Calculated properties

## Cu2SiTe3 (Cc)
r2SCAN meta-GGA results
unit cell volume: 623.5 Å³
number of atoms in the cell: 24

## HfTa2W3 (Cmmm)
SOGGA11 results
unit cell volume (12 atoms): 212.0 Å³

## MgPd2Ga (Fm-3m)
PET-OMat-S (machine-learned potential) results
conventional cell volume: 246.3 Å³
number of atoms in the cell: 16
volume per atom: 15.39 Å³

## CaGa3Ru2 (P6/mmm)
optB88-vdW results
cell volume: 108.0 Å³
number of atoms in the cell: 6

## RbIF (I4/mmm)
DFT-LDA results
unit cell volume: 331.5 Å³
number of atoms in the cell: 12

## BGaGeO4 (Pnma)
r2SCAN meta-GGA results
unit cell volume (28 atoms): 328.7 Å³

## Al5Co6Nb (Cmmm)
DFT (PBEsol) results
unit cell volume: 283.3 Å³
number of formula units Z: 2

## Al2BInSb4 (Amm2)
BEEF-vdW results
volume of the unit cell (16 atoms): 463.8 Å³

## O10Ta3V (Cm)
DFT (PBE) results
unit cell volume: 458.6 Å³
number of atoms in the cell: 28

## Cs2TiF6 (cesium hexafluorotitanate(IV)) (P-3m1)
r2SCAN meta-GGA results
conventional cell volume: 166.2 Å³
number of atoms in the cell: 9

## Ti4MoV3C4 (R3m)
r²SCAN+SOC results
cell volume (hexagonal axes): 437.6 Å³
number of atoms in the cell: 36

## kyanite-type Al2GeO5
HSE06 hybrid DFT results
cell volume V: 309.4 Å³
number of formula units Z: 4
volume per atom: 9.670 Å³